[DFT-r2SCAN] Ba1 Cu1 F7 In1 (C2/c): enthalpy of formation = -2.96 eV/atom
[r2SCAN+rVV10 with dielectric-dependent hybrid r2SCAN band edges] cubic indium arsenide (110)/cubic gallium antimonide (110) heterostructure (remark: this method missed its lab check): CBO (InAs − GaSb) = -0.86 eV [experiment: the interface of GaSb with InAs: conduction band offset = 0.88 eV (in size)]
[DFT-r2SCAN] Y4Co2InGe4 (C2/m), (100) surface, ending in Ge over Y: vacuum work function = 3.62 eV
[r2SCAN+U] Ba3 Ni1 O9 Sb2 (P-3m1): shear modulus = 87.8 GPa, elastic modulus (E) = 218 GPa, Poisson's ratio = 0.24, density = 6.99 g/cm³, hydrostatic bulk modulus = 141 GPa, A^U = 0.15 [experiment: Ba3 Ni1 O9 Sb2 (hexagonal elpasolite, P63mc): density = 6.64 g/cm³]
[r2SCAN+rVV10] orthorhombic titanium digermanide (001)/titanium disilicide (010) [Cmcm]: work of separation = 3.16 J m⁻², shortest film–substrate distance = 2.52 angstrom, contact potential difference (CPD) = 0.267 eV
[rSCAN] Br3 Cl1 Cs1 Li2 Rb1 (Amm2) (remark: doubtful): hole eff. mass (directional harmonic avg.) = 1.890 m₀
[DFT-r2SCAN] Al1 Bi1 O3 (R-3c): electron eff. mass (ab plane) = 0.57 m₀, electron effective mass along c = 0.32 m₀
[DFT-r2SCAN] Ba1 Mg4 Zn2 (Cmmm): nearest-neighbour spacing d(Zn–Zn) = 2.69 angstrom, nearest-neighbour Mg–Zn distance = 2.84 angstrom, nearest-neighbour Ba–Zn distance = 3.53 angstrom